## cubic BiRb3
PBE+D3 results
volume of the unit cell (Z = 4): 741.2 Å³

## Ba3Sc2PuO9 (P-3m1)
r2SCAN+U results
unit cell volume (Z = 1): 222.0 Å³

## BaCu2P4 (I4/mmm)
r2SCAN+SOC results
cell volume: 265.3 Å³
number of atoms in the cell: 14

## CS2Ti2 (I4/mmm)
r2SCAN+rVV10 results
unit cell volume (10 atoms): 177.1 Å³

## Al5RuTi (P4/mmm)
DFT-PBEsol results
volume of the conventional unit cell: 111.4 Å³
number of atoms in the cell: 7
volume per atom: 15.91 Å³

## BrI3Mg4Se2 (Cm)
PET-OMat-S+D3(BJ) (machine-learned potential) results
cell volume V: 535.1 Å³
number of atoms in the cell: 20

## Na2S2Zn (P-4m2)
hybrid DFT (HSE06) results
cell volume (Z = 1): 98.05 Å³

## Al2CoPd (P4/mmm)
DFT (r2SCAN) results
unit cell volume: 51.44 Å³
number of atoms in the cell: 4